Computed values

## CaCu3Ga2 in P6/mmm
DFT (r2SCAN) results
free-carrier plasma energy without interband screening: 5.73 eV
lowest unscreened intraband plasma energy over electric-field directions: 5.03 eV
position of the lowest plasmon resonance: 13.54 eV
plasmonic quality factor −ε1/ε2 at 633 nm: 0.40
solar energy absorption of an opaque layer: 31 %
fraction of daylight transmitted by a 10-nm-thick film: 31 %

## tetragonal Pt5CdAs in P4/mmm
DFT (r2SCAN) results
free-carrier plasma energy without interband screening: 4.46 eV
position of the lowest plasmon resonance: 20.51 eV
plasmonic quality factor −ε1/ε2 at 633 nm: 0.24
solar energy absorption of an opaque layer: 36 %
fraction of daylight transmitted by a 10-nm-thick film: 15 %
hyperbolic window width: 0.00 eV